DFT results

r2SCAN meta-GGA predicts that YZr4N4 (space group I4/m) has a convex hull distance ΔE_hull of 37 meV/atom, a cohesive energy Ec of 6.85 eV atom⁻¹, a total DOS at the Fermi energy of 0.33 per eV per atom, a Sommerfeld constant without mass enhancement of 7.02 mJ/(mol K²) and a crystal density of 6.71 g/cm3. r2SCAN meta-GGA gives Rh2ZrAl (space group P4/mmm) a convex hull distance ΔE_hull of 87 meV/atom, a cohesive energy Ec of 6.00 eV atom⁻¹, a total DOS at the Fermi energy of 0.51 per eV per atom, a Sommerfeld constant without mass enhancement of 4.76 mJ/(mol K²) and a crystal density of 8.75 g/cm3. r2SCAN meta-GGA gives La2Ni3Ga (space group Fmmm) a convex hull distance ΔE_hull of 76 meV/atom, a cohesive energy Ec of 4.48 eV atom⁻¹, a total DOS at the Fermi energy of 0.80 per eV per atom, a Sommerfeld constant without mass enhancement of 11.28 mJ/(mol K²) and a crystal density of 7.18 g/cm3. r2SCAN meta-GGA predicts that NiBiAs (space group Pmn21) has a convex hull distance ΔE_hull of 93 meV/atom, a cohesive energy Ec of 3.38 eV atom⁻¹, a total DOS at the Fermi energy of 0.47 per eV per atom, a Sommerfeld constant without mass enhancement of 3.33 mJ/(mol K²), a crystal density of 9.54 g/cm3 and an E_form (SOC) of -0.079 eV atom⁻¹. r2SCAN meta-GGA gives CuAmS2 (space group P21/c) a convex hull distance ΔE_hull of 0.0 meV/atom, a cohesive energy Ec of 4.40 eV atom⁻¹, a total DOS at the Fermi energy of 0.60 per eV per atom, a Sommerfeld constant without mass enhancement of 5.68 mJ/(mol K²), a crystal density of 7.92 g/cm3 and an E_form (SOC) of -1.400 eV atom⁻¹. r2SCAN meta-GGA predicts that MgHf2N3 (space group Pnma) has a convex hull distance ΔE_hull of 5 meV/atom, a cohesive energy Ec of 6.57 eV atom⁻¹, a total DOS at the Fermi energy of 0.15 per eV per atom, a Sommerfeld constant without mass enhancement of 2.10 mJ/(mol K²), a crystal density of 10.46 g/cm3 and an E_form (SOC) of -1.769 eV atom⁻¹. r2SCAN meta-GGA predicts that Ni3IrPt4 (space group I4/mmm) has a convex hull distance ΔE_hull of 54 meV/atom, a cohesive energy Ec of 5.53 eV atom⁻¹, a total DOS at the Fermi energy of 1.03 per eV per atom, a Sommerfeld constant without mass enhancement of 19.52 mJ/(mol K²), a crystal density of 17.62 g/cm3 and an E_form (SOC) of -0.054 eV atom⁻¹. r2SCAN meta-GGA gives Zr3Mn2Au (space group P4/mmm) a convex hull distance ΔE_hull of 96 meV/atom, a cohesive energy Ec of 4.71 eV atom⁻¹, a total DOS at the Fermi energy of 0.70 per eV per atom, a Sommerfeld constant without mass enhancement of 9.90 mJ/(mol K²), a crystal density of 8.34 g/cm3 and an E_form (SOC) of -0.226 eV atom⁻¹.